First-principles data

r2SCAN+U+rVV10 run on TlCrH2Cl8 (P-1, no. 2) finished: number of electrons in occupied 6s states per Tl atom = 1.1, VBM-referenced center of mass of the occupied Tl 6s partial DOS = -5.75 eV, number of electrons in occupied 6p states per Tl atom = 1.3, number of electrons in occupied 3d states per Cr atom = 4.5, VBM-referenced center of mass of the occupied Cr 3d partial DOS = -1.94 eV, number of electrons in occupied 1s states per H atom = 0.5
optB86b-vdW run on HfTa2Te6 (C2/m, no. 12) finished: volume per atom = 27.5 Å³/atom